According to r2SCAN, Hf2GaBi3 (P-4m2) has a formation energy per atom of -0.20 eV/atom.
According to MS-PBEl, chlorine at the fluorine position (Cl(F)) (site 2 of 6) in Ag3SbF12 (P-1) (1 out of 24) (remark: doubtful: it includes the strain energy of another functional's geometry) has a substitution energy of 1.07 eV.
According to PET-OMat-S (machine-learned potential), TaFeAs (P-62m) has a lowest zone-center optical phonon frequency (negative if imaginary) of 58.75 cm-1.
At the PBEsol level, RuRh2In (Fm-3m) shows a magnetic moment per atom of 0.72 μB/atom.